PET-MAD-S 1.6 (machine-learned potential) run on SiSn (Fm-3m) finished: conventional cell volume = 180.9 Å³, number of formula units Z = 4
MACE-MPA-0+D3(BJ) (machine-learned potential) run on monoclinic PtS2O8 (C2/m) finished: conventional cell volume = 305.7 Å³, number of atoms in the cell = 22
HSE06+D3 run on rhombohedral MoSe2 (R3m) finished: conventional cell volume (hexagonal axes, Z = 3) = 169.4 Å³
MACE-MPA-0 (machine-learned potential) run on monoclinic YAl4N5 (C2/m) finished: conventional cell volume (Z = 2) = 205.4 Å³, volume per atom = 10.27 Å³
r²SCAN run on orthorhombic YPSe (Pnma) finished: conventional cell volume = 256.1 Å³, number of atoms in the cell = 12
r2SCAN+rVV10 run on Ag2InPaI8 (P-1) finished: conventional cell volume = 480.8 Å³, number of atoms in the cell = 12
MACE-MPA-0 (machine-learned potential) run on η2-AlCu (C2/m) finished: conventional cell volume (20 atoms) = 280.7 Å³, volume per atom = 14.04 Å³
PET-OMat-S (machine-learned potential) run on cubic Nb8TaAl3Mo4 (Pm-3m) finished: conventional cell volume (16 atoms) = 275.6 Å³, volume per atom = 17.22 Å³
PBEsol run on tetragonal MgTiGa6 (P4/mmm) finished: conventional cell volume (8 atoms) = 129.4 Å³
r²SCAN run on trigonal NbMoN2 (P-3m1) finished: conventional cell volume (4 atoms) = 41.60 Å³
PET-OMat-S (machine-learned potential) run on monoclinic NiAgIn2 (C2/m) finished: conventional cell volume = 490.1 Å³, number of atoms in the cell = 24
r2SCAN+U run on tetragonal Cs2NpBr2Cl4 (I4/mmm) finished: conventional cell volume (Z = 2) = 644.9 Å³, volume per atom = 35.83 Å³
r²SCAN run on hexagonal CeAgSi (P-62m) finished: conventional cell volume = 197.1 Å³, number of formula units Z = 3, volume per atom = 21.90 Å³
SevenNet-0 (machine-learned potential) run on tetragonal Ba2PtAgN (P4/mmm) finished: conventional cell volume (5 atoms) = 142.0 Å³
r2SCAN+rVV10 run on tetragonal ScRhCu2 (P4/mmm) finished: conventional cell volume = 55.14 Å³, number of formula units Z = 1, volume per atom = 13.78 Å³
PET-MAD-S 1.6 (machine-learned potential) run on monoclinic Ca3Ga4Al2 (C2/m) finished: conventional cell volume (18 atoms) = 399.0 Å³
r2SCAN+rVV10 run on tetragonal PdSeI (P42/mmc) finished: conventional cell volume (12 atoms) = 317.5 Å³, volume per atom = 26.46 Å³
r²SCAN run on orthorhombic Zr4V4Ni3Ru (Amm2) finished: conventional cell volume = 373.0 Å³, number of formula units Z = 2, volume per atom = 15.54 Å³
HSE06 run on rhombohedral ordered In0.5GaAl0.5O3 (R-3) finished: conventional cell volume (hexagonal axes, 30 atoms) = 314.2 Å³
HSE06 run on KTe (P63/mmc) finished: conventional cell volume (8 atoms) = 342.0 Å³, volume per atom = 42.75 Å³
r²SCAN run on A15 Nb3Ir finished: conventional cell volume = 136.6 Å³, number of formula units Z = 2
PBEsol run on tetragonal Mn4Fe4Co (I4/mmm) finished: conventional cell volume = 192.3 Å³, number of atoms in the cell = 18, volume per atom = 10.68 Å³
HSE06+D3 run on FeTaNbS6 (P1) finished: conventional cell volume (Z = 1) = 163.9 Å³
SevenNet-l3i5 (machine-learned potential) run on Cs (Im-3m) (remark: doubtful: the result may have an error that comes from the set-up or the analysis) finished: conventional cell volume (2 atoms) = 216.7 Å³, volume per atom = 108.3 Å³
PBEsol run on tetragonal Li2PdPbO4 (I-4m2) finished: conventional cell volume (16 atoms) = 176.5 Å³, volume per atom = 11.03 Å³
r²SCAN run on hexagonal FeMg6Ge2 (P-62m) finished: conventional cell volume (Z = 1) = 168.2 Å³, volume per atom = 18.69 Å³
PBE+U run on orthorhombic Bi2VO5 (Cmc21) finished: conventional cell volume = 513.3 Å³, number of atoms in the cell = 32
PBEsol run on hexagonal YNbN2S (P-6m2) finished: conventional cell volume = 144.7 Å³, number of atoms in the cell = 10, volume per atom = 14.47 Å³
r2SCAN+rVV10 run on hexagonal CsTi3Bi5 (P6/mmm) finished: conventional cell volume (9 atoms) = 272.0 Å³
MACE-MPA-0 (machine-learned potential) run on trigonal C2Si (P3m1) finished: conventional cell volume (12 atoms) = 106.3 Å³
r2SCAN+SOC run on LaAg2Zn2 (I4/mmm) finished: conventional cell volume (Z = 2) = 207.9 Å³
r²SCAN run on tetragonal BaAc2ZnO5 (I4/mcm) finished: conventional cell volume = 593.3 Å³, number of atoms in the cell = 36